Simulation summary

| Compound | Space group | Theory | Unit cell volume (Z = 1) [Å³] |
|---|---|---|---|
| Sr4Zr4O11 | Pm | r2SCAN meta-GGA | 278.5 |